Computed values

Crystal & Space group & System & Theory & Result \\
\hline
Tc2FeBe3 & P63/mmc & no spin & DFT (r2SCAN) & mass density 7.68 g/cc; cohesive energy (E_coh) 4.99 eV atom⁻¹; Fermi-level density of states 0.316 per eV per atom \\
tetragonal gallium antimonate & P-421m & - & DFT (r2SCAN) & atomic volume 11 Å³ per atom \\
monoclinic PtI3Br & Cc & - & r2SCAN+rVV10 & mass density 6.40 g/cc; cohesive energy (E_coh) 2.58 eV atom⁻¹ \\
tetragonal LaNiGeN & P4/nmm & - & DFT (r2SCAN) & atomic volume 16 Å³ per atom \\
rhombohedral HgNiF6 & R-3 & - & r2SCAN+U & computed Eg^dir 1.94 eV \\
NiMnF4 & I41md & - & DFT (r2SCAN) & maximum altermagnetic spin splitting 0.13 eV; mean altermagnetic spin-splitting energy ⟨ΔE⟩ 0.038 eV; altermagnetic (AM) stabilisation energy ΔE = min(E_non-AM) − min(EAM) 12.4 meV per magnetic atom \\
Ti2CS & P63/mmc & +2% biaxial strain in the (0001) plane, other dimensions held & PET-OMat-S (machine-learned potential) & total energy per atom referenced to zero strain 12.55 meV/atom; avg. in-plane stress (+ = tension) 7.756 GPa \\
cubic sodium hexafluoroantimonate & Fm-3m & - & DFT (PBEsol) & static relative permittivity 4 \\
cuprite (copper(I) oxide) & - & +1.5% uniaxial strain along [001] & PBE+D3(BJ) & total energy per atom referenced to zero strain 0.169 meV/atom; uniaxial stress σ (positive in tension) 0.277 GPa \\
tetragonal TaGeSb & P4/nmm & - & DFT (r2SCAN) & atomic volume 19 Å³ per atom \\
L12 Cu3Pd & - & - & DFT (PBEsol) & density of states N(E) averaged over approximately EF ± 0.4 eV 0.363 states/eV per atom; GH 57.61 GPa; aggregate Young's modulus Y (VRH) 155.9 GPa; maximum zone-centre phonon frequency ω_max of the modelled cell 250.0 cm-1; mixing enthalpy (reference states: Pd and Cu, both in space group Fm-3m) -100.1 meV/atom; VRH Poisson's ratio 0.353 \\
orthorhombic BaAg4TeSe2 & Cmcm & temperature: 300, doping: 20 & scattering in proportion to the density of states in r2SCAN with spin-orbit coupling & Seebeck coefficient at room temperature and an electron concentration of 10²⁰ cm⁻³ with a scattering rate proportional to the density of states 8 μV K⁻¹; thermopower at p = 10²⁰ cm⁻³ and T = 300 K with a scattering rate proportional to the density of states 17 μV K⁻¹ \\
cubic Sc4SN3 & Pm-3m & - & DFT (PBE) & polycrystalline longitudinal sound velocity 8.988 km s⁻¹; polycrystalline shear wave velocity 5.510 km s⁻¹; θD^el 769.5 K \\
orthorhombic NaNbN2 & Pna21 & - & DFT (r2SCAN) & electronic dielectric permittivity εel (r2SCAN meta-GGA) 6.01 \\
tetragonal calcium hydride bromide & P4/nmm & 2D form, 1 layer & PBE+D3(BJ) & cleavage energy 0.3 J/m^2 \\
Ba2MgF6 & Cmce & - & DFT (r2SCAN) & K0 69 GPa \\